cubic PaAs(100)/tetragonal BaO2(001) junction
functional: r2SCAN+rVV10
shortest interatomic distance across the interface: 1.85 Å
interface dipole barrier: -1.05 eV

monoclinic MoO2(10-1)/rhombohedral LaAlO3(0001) junction
functional: r2SCAN+rVV10
shortest interatomic distance across the interface: 1.91 Å
interface dipole barrier: 1.98 eV

orthorhombic Cu3Al(100)/hexagonal AlN(10-10) junction
functional: r2SCAN+rVV10
shortest interatomic distance across the interface: 1.95 Å
interface dipole barrier: 0.782 eV

tetragonal YPO4(100)/cubic Si(111) junction
functional: r2SCAN+rVV10
shortest interatomic distance across the interface: 1.85 Å

hexagonal Dy(10-11)/orthorhombic Sr2Sn(101) junction
functional: r2SCAN+rVV10
shortest interatomic distance across the interface: 3.07 Å
interface dipole barrier: 0.63 eV

P42/mnm MoO2(001) on P4/nmm CaHBr(001), fit 2
functional: r2SCAN+rVV10
shortest interatomic distance across the interface: 3.15 Å
interface dipole barrier: 0.387 eV

rhombohedral PtTe(0001)/tetragonal Ga2AsP(100) [zincblende (110)] junction
functional: r2SCAN+rVV10
shortest interatomic distance across the interface: 2.99 Å
interface dipole barrier: -0.176 eV

SiO2(001) [P41212]/monoclinic Zn3Mo2O9(10-2) junction
functional: r2SCAN+rVV10
shortest interatomic distance across the interface: 1.63 Å

P63/mmc Co(10-11) on Cmc21 Al4CO4(110)
functional: r2SCAN+rVV10
shortest interatomic distance across the interface: 2.00 Å
interface dipole barrier: 0.0366 eV

monoclinic Ni3Sn4(20-1)/hexagonal ScAl3C3(0001) junction
functional: r2SCAN+rVV10
shortest interatomic distance across the interface: 2.22 Å
interface dipole barrier: 2.61 eV

Cmcm TaB(010) on P-4m2 HgCdTe2(001) [zincblende (100)]
functional: r2SCAN+rVV10
shortest interatomic distance across the interface: 2.79 Å
interface dipole barrier: 0.00 eV

cubic ScS(100)/cubic Bi2Sn2O7(110) junction
functional: r2SCAN+rVV10
shortest interatomic distance across the interface: 1.94 Å
interface dipole barrier: -1.26 eV

hexagonal YGa2(10-11)/hexagonal K3Bi(10-10) junction
functional: r2SCAN+rVV10
shortest interatomic distance across the interface: 2.80 Å
interface dipole barrier: 2.17 eV

cubic Ti3AlN(110)/cubic MgTe2(110) junction
functional: r2SCAN+rVV10
shortest interatomic distance across the interface: 2.68 Å
interface dipole barrier: -1.05 eV

tetragonal TaMoN(001)/monoclinic B4C(010) junction
functional: r2SCAN+rVV10
shortest interatomic distance across the interface: 1.53 Å
interface dipole barrier: -2.13 eV

Pm-3m NbRh3(110) on Pnma YScO3(100)
functional: r2SCAN+rVV10
shortest interatomic distance across the interface: 1.96 Å
interface dipole barrier: 0.85 eV

cubic SrPd2(110)/cubic CeO2(110) junction
functional: r2SCAN+rVV10
shortest interatomic distance across the interface: 2.23 Å
interface dipole barrier: 0.21 eV

cubic La(100)/triclinic HfZrO4(001) [baddeleyite (001)] junction
functional: r2SCAN+rVV10
shortest interatomic distance across the interface: 2.41 Å
interface dipole barrier: -0.93 eV

hexagonal La(0001)/rhombohedral Al4C3(0001) junction
functional: r2SCAN+rVV10
shortest interatomic distance across the interface: 2.83 Å
interface dipole barrier: 0.52 eV

orthorhombic VB(010)/rhombohedral SrNiF6(11-20) junction
functional: r2SCAN+rVV10
shortest interatomic distance across the interface: 1.83 Å
interface dipole barrier: -3.50 eV

Pnma Ca2SiO4(010) on Cmc21 Bi2SiO5(100)
functional: r2SCAN+rVV10
shortest interatomic distance across the interface: 2.12 Å

tetragonal CuAl2(211)/monoclinic ScAl3N4(010) [wurtzite (11-20)] junction
functional: r2SCAN+rVV10
shortest interatomic distance across the interface: 1.84 Å
interface dipole barrier: 1.23 eV

cubic Cu3NbSe4(110)/tetragonal InGaSb2(100) [zincblende (110)] junction
functional: r2SCAN+rVV10
shortest interatomic distance across the interface: 2.47 Å

cubic Al(111)/hexagonal AlN(11-20) junction
functional: r2SCAN+rVV10
shortest interatomic distance across the interface: 1.96 Å
interface dipole barrier: 0.514 eV

tetragonal V5Si3(110)/tetragonal InGaAs2(100) [zincblende (110)] junction
functional: r2SCAN+rVV10
shortest interatomic distance across the interface: 2.42 Å
interface dipole barrier: -0.48 eV

cubic Au(111)/tetragonal BaS3(101) junction, coincidence cell 2
functional: r2SCAN+rVV10
shortest interatomic distance across the interface: 2.40 Å
interface dipole barrier: 1.25 eV

tetragonal CuAl2(211)/hexagonal InGaO3(0001) junction
functional: r2SCAN+rVV10
shortest interatomic distance across the interface: 1.77 Å
interface dipole barrier: -0.130 eV

rhombohedral Bi3Se4(0001)/rhombohedral InGaZnO4(11-20) junction
functional: r2SCAN+rVV10
shortest interatomic distance across the interface: 2.76 Å
interface dipole barrier: -0.541 eV

R-3c Ti2O3(0001) on P-3m1 SnSe2(0001)
functional: r2SCAN+rVV10
shortest interatomic distance across the interface: 2.32 Å

orthorhombic YGe3(010)/orthorhombic Sb2Se3(100) junction
functional: r2SCAN+rVV10
shortest interatomic distance across the interface: 2.82 Å
interface dipole barrier: -2.14 eV

tetragonal TaO2(100)/cubic GaAs(110) junction
functional: r2SCAN+rVV10
shortest interatomic distance across the interface: 1.98 Å

hexagonal Nb2GaC(0001)/hexagonal BN(0001) junction
functional: r2SCAN+rVV10
shortest interatomic distance across the interface: 2.25 Å
interface dipole barrier: 1.67 eV